Computed values

WC gives the (100) surface plane of Cs4O4Rh (space group I4/m, tetragonal) (t_film = 12.9 Å) (remark: not the ground state) a theoretical band-gap energy of 0.4 eV.

r²SCAN predicts that BPd2RhY (space group P4/mmm, tetragonal) has a shear modulus of 25.1 GPa, an E of 71.8 GPa, a Poisson's ratio σ of 0.43, a mass density of 9.01 g/cm³, an inverse volume compressibility of 167 GPa and a universal anisotropy of 4.9.

r²SCAN predicts that MoPd2Au (space group R3m) has a shear modulus of 24.8 GPa, an E of 71.3 GPa, a Poisson's ratio σ of 0.44, a mass density of 13.4 g/cm³, an inverse volume compressibility of 190 GPa and a universal anisotropy of 10.

r²SCAN predicts that Al9FeMg (space group P63/mmc, hexagonal) has a density of states at the Fermi energy of 0.42 per eV per atom.